Q: What does r²SCAN shifted to the HSE06 gap give for PtBaH4 (Immm, no. 71)?
A: The refractive index at long wavelengths is 2.15, the electronic permittivity is 4.61, the refractive index at 589 nm is 2.25, the birefringence at long wavelengths is 0.091, the birefringence at 589 nm is 0.149 and the Abbe number is 13.